Formula, Space group, System, Method, Remark, Result
Sr2Zn4InAl3, P-4m2, -, r2SCAN, -, mean Bader charge (Sr) 1.35 e; mean Bader charge (Zn) -0.92 e; mean Bader charge (In) -0.30 e; mean Bader charge (Al) 0.43 e
CoIr, Pnma, -, r2SCAN, -, shear modulus 124 GPa; Young's modulus 323 GPa; Poisson ratio 0.30; density 16.5 g/cm³; hydrostatic bulk modulus 266 GPa; universal anisotropy index 0.10
Y2Mg17(0001) surface, R-3m, Mg termination above Y2Mg6, r2SCAN, -, work function 3.7 eV
C14 ZrAl2, P63/mmc, -, r2SCAN, -, plasma energy 2.1 eV; root mean square Fermi speed 0.29 ×10⁶ m/s; coupling weighted logarithmic mean phonon energy 24 meV; coupling weighted root mean square phonon energy 26 meV; lambda times mean square phonon energy 96 meV²; phonon energy below which half of lambda lies 23 meV
LaNiAuSn2, P4/nmm, -, r2SCAN, "metallic, and in good metals electrons carry most of the heat", bulk over shear modulus 2.72; longitudinal sound speed 3.89 km/s; transverse sound speed 1.93 km/s; mean sound speed 2.17 km/s; Debye temperature 231 K; minimum lattice thermal conductivity 0.55 W/(m K)
TlAsF6, R-3, -, r2SCAN, -, hole mass (in the ab plane) 4.7 m_e; hole mass (along c) 3.0 m_e
Cu2InGa5As4S4, P-4m2, -, HSE06 with spin-orbit coupling, -, excess of the least direct gap over the band gap by HSE06 with spin-orbit coupling 0.00 eV; narrowing of HSE06's band gap by spin-orbit coupling 0.04 eV
WN(0001) deposited on Lu2WO6(001), -, -, r2SCAN+rVV10, -, shortest distance across 1.83 Å; interface dipole 1.27 eV
Ho, R-3m, -, r2SCAN, -, interband ε2 (0.5 eV) 49; interband ε2 (0.75 eV) 33; interband ε2 (1 eV) 28; interband ε2 (1.25 eV) 25; interband ε2 (1.5 eV) 25; interband ε2 (2 eV) 19
"CaS(100) deposited on tetragonal BaTiO3(100), lattice match 2", -, -, r2SCAN+rVV10, -, work of separation 0.717 J/m²; shortest distance across 2.40 Å; interface dipole -0.360 eV
Ca3Ni2Zn4, C2/m, -, r2SCAN, -, absorption of a small sphere in water (400 to 700 nm) 24 μm²/μm³; absorption of a small sphere in water (700 to 1350 nm) 5.4 μm²/μm³
Bi2O2(BO3), Cmc21, -, r2SCAN, -, calculated band gap with spin-orbit coupling 0.00 eV
La2MgCrO6, P-1, -, r2SCAN+U, -, electron density of states mass 3.9 m_e; effective density of conduction states at 300 K 1.9e+20 per cm³; distance to the next conduction band of its spin 1.43 eV; hole mass 6.2 m_e; hole density of states mass 10 m_e; effective density of valence states at 300 K 8.1e+20 per cm³
Tl2MnSnSe4, I-42m, -, r2SCAN+rVV10, -, volume 27 Å³/atom
Ba6Pd2Ge, Fmmm, -, r2SCAN+rVV10, -, "electrons per atom (filled shells, Ba 5p) 6.0; band centre from the Fermi level (filled shells, Ba 5p) -14.25 eV; electrons per atom (filled shells, Pd 4d) 9.7; band centre from the Fermi level (filled shells, Pd 4d) -2.61 eV; electrons per atom (filled shells, Ge 4s) 1.8; band centre from the Fermi level (filled shells, Ge 4s) -7.49 eV"
Ca2Ga2O5, Ima2, "neutral Ga monovacancy, 4b position, fractional coordinates (0.25, 0.57, 0.04), gallium-rich conditions", r2SCAN, -, defect formation energy 7.3 eV
BaMg2Se3, Immm, -, r2SCAN+rVV10, -, energy above hull 34 meV/atom; cohesive energy 4.08 eV/atom; density 4.48 g/cm³
Ca2YAgSe4, P2/m, -, PBEsol, -, bulk modulus 60 GPa
LiZrRuP, F-43m, -, r2SCAN, -, volume 14 Å³/atom
BaSrGe, P4/nmm, -, r2SCAN, -, shear modulus 12.6 GPa; Young's modulus 32.5 GPa; Poisson ratio 0.29; density 4.37 g/cm³; hydrostatic bulk modulus 25.4 GPa; universal anisotropy index 1.2
RbTl3Br8, C2/m, -, HSE06, -, calculated band gap 2.7 eV
Ca2ZnSbAs, P21/m, -, r2SCAN+rVV10, -, distance to the next valence band 0.60 eV
ScCr2Te4, C2/m, -, r2SCAN+rVV10, -, bulk modulus 53 GPa
CsK4I5, Immm, -, r2SCAN shifted to the HSE06 gap+SOC, -, onset of direct absorption at 1 per μm 4.66 eV; calculated onset above band gap 0.03 eV; onset of direct absorption at 10 per μm 5.51 eV; direct absorption at 589 nm 0.00 per μm; efficiency of an ideal solar cell 0.5 μm thick by direct absorption 0.0 %